Calculated properties

Task: estimate the HSE06 result for a native Y interstitial (Y(i)) in YWN3 [C2/c] (remark: further charges may be stable).
Answer: transition level above valence band (+3/+2) 2.30 eV, transition level below conduction band (+3/+2) 1.08 eV, transition level above valence band (+2/+1) 2.39 eV and transition level below conduction band (+2/+1) 0.99 eV

Task: estimate the HSE06 result for S on F's site in SnB2O3F2 [P31m] (remark: further charges may be stable).
Answer: transition level above valence band (0/-1) 1.77 eV and transition level below conduction band (0/-1) 4.03 eV

Task: estimate the r2SCAN result for B on Si's site next to interstitial H in α-quartz SiO2 [P3221] (remark: B_Si–H_i(-2) is lower with its parts further apart; the host may rearrange around B_Si–H_i(-2)).
Answer: transition level above valence band (0/-2) 5.97 eV

Task: estimate the HSE06 result for a Si dopant on a Ga site (SiGa) in Zn3InGaO6 [R3m].
Answer: transition level above valence band (+1/0) 2.77 eV and transition level below conduction band (+1/0) 0.03 eV

Q: What does r²SCAN with HSE06 band edges give for a Te-on-Ba antisite (TeBa) in Ba2P2TeO9 [P-1] (on the 2i (0.37, 0.81, 0.42) site)?
A: The transition level above valence band (+2/+1) is 2.55 eV, the transition level below conduction band (+2/+1) is 2.61 eV, the transition level above valence band (+1/0) is 2.63 eV, the transition level below conduction band (+1/0) is 2.53 eV, the transition level above valence band (0/-1) is 3.58 eV and the transition level below conduction band (0/-1) is 1.58 eV.

Q: What does HSE06 give for a K interstitial (K(i)) in amorphous Al25Hf12.5O62.5 (at.%) (⟨…⟩ over sites) (remark: this method failed its lab check; a learned potential made the glass; the carrier often lies away from the defect)?
A: The transition level above valence band (+1/0) is 5.09 eV and the transition level below conduction band (+1/0) is 0.64 eV.

Task: estimate the DD-RSH-CAM result for Nb on Si's site in ZnSiAsP [I212121].
Answer: transition level above valence band (+1/0) 0.52 eV, transition level below conduction band (+1/0) 1.33 eV, transition level above valence band (0/-1) 1.36 eV and transition level below conduction band (0/-1) 0.49 eV

Q: What does r2SCAN give for a W–S defect pair (WHf–SO) in m-hafnium oxide (remark: some electrons of S_O–W_Hf(-3) may be the host's own; a level of S_O–W_Hf may be missing)?
A: The transition level above valence band (-1/-3) is 4.49 eV.

Q: What does DD-RSH-CAM give for a missing P atom (VP) in ZnGeAsP [Cc] (remark: further charges may be stable)?
A: The transition level above valence band (+1/0) is 0.53 eV, the transition level below conduction band (+1/0) is 1.16 eV, the transition level above valence band (0/-1) is 0.79 eV, the transition level below conduction band (0/-1) is 0.90 eV, the transition level above valence band (-1/-3) is 1.62 eV and the transition level below conduction band (-1/-3) is 0.07 eV.

Q: What does r²SCAN with HSE06 band edges give for an Al dopant on a Hf site (AlHf) in Ca3HfZr2N6 [C2/m]?
A: The transition level above valence band (+3/-1) is 0.24 eV and the transition level below conduction band (+3/-1) is 1.17 eV.

Task: estimate the r²SCAN+rVV10 with HSE06 band edges result for a C interstitial (C(i)) in rhombohedral germanium telluride.
Answer: transition level above valence band (0/-1) 0.00 eV, transition level below conduction band (0/-1) 0.72 eV, transition level above valence band (-1/-2) 0.00 eV and transition level below conduction band (-1/-2) 0.72 eV

Task: estimate the r²SCAN with HSE06 band edges result for Si vacancy in Cu2BeSiSe4 [I-42m] (remark: further charges may be stable).
Answer: transition level above valence band (+2/+1) 0.05 eV, transition level below conduction band (+2/+1) 1.65 eV, transition level above valence band (+1/0) 0.08 eV, transition level below conduction band (+1/0) 1.62 eV, transition level above valence band (-2/-4) 1.37 eV and transition level below conduction band (-2/-4) 0.34 eV

Task: estimate the r²SCAN with HSE06 band edges result for a missing Bi atom (VBi) in BiSnSbO6 [P-31c].
Answer: transition level above valence band (-2/-3) 0.76 eV and transition level below conduction band (-2/-3) 2.68 eV

Q: What does HSE06 give for interstitial O in Hf3O3N2 [Cm]?
A: The transition level above valence band (0/-2) is 2.24 eV and the transition level below conduction band (0/-2) is 2.30 eV.

Q: What does r²SCAN with HSE06 band edges give for a Se-on-Zn antisite (SeZn) in Zn3BeSe4 [P-43m] (remark: further charges may be stable)?
A: The transition level above valence band (+2/+1) is 0.25 eV, the transition level below conduction band (+2/+1) is 2.73 eV, the transition level above valence band (+1/0) is 0.69 eV, the transition level below conduction band (+1/0) is 2.29 eV, the transition level above valence band (0/-2) is 1.89 eV and the transition level below conduction band (0/-2) is 1.10 eV.

Task: estimate the DD-RSH-CAM result for a native O interstitial (O(i)) in strontium metavanadate (SrV2O6) [C2/m] (remark: The perfect crystal gains by a distortion that a defect or a carrier set off in another calculation, so it is probably unstable at 0 K, and these numbers are for the undistorted form).
Answer: transition level above valence band (+1/0) 2.52 eV, transition level below conduction band (+1/0) 2.78 eV, transition level above valence band (0/-2) 3.67 eV and transition level below conduction band (0/-2) 1.63 eV